Computed values

DFT (r2SCAN) run on YbNa₃Si₂O₇ [P6₃/m, hexagonal] finished: total magnetic moment = 0.00 μB/formula unit